According to r2SCAN+rVV10, Lu2CI2 (space group R-3m, rhombohedral) has a total magnetic moment per atom of 0.00 μ_B/atom. At the GGA-PBEsol level, LiAcSb2Se (space group P4/nmm) shows a total magnetic moment per atom of 0.00 μ_B/atom. According to r²SCAN, Ba2Cu2MnO2Se2 (space group I4/mmm, tetragonal) has a total magnetic moment per atom of 0.00 μ_B/atom. At the GGA-PBE level, CePd4Al8 (space group I4/mmm, tetragonal) shows a total magnetic moment per atom of 0.00 μ_B/atom. According to r²SCAN, NaAg2CuF6 (space group P21) has a total magnetic moment per atom of 0.00 μ_B/atom. According to r²SCAN, AcBO3 (space group P63mc, hexagonal) has a total magnetic moment per atom of 0.00 μ_B/atom. At the r²SCAN level, Y2Nb3Ge4 (space group P21/c, monoclinic) shows a total magnetic moment per atom of 0.00 μ_B/atom. According to r2SCAN+rVV10, Cs2MgHgF6 (space group P-3m1, trigonal) has a total magnetic moment per atom of 0.00 μ_B/atom.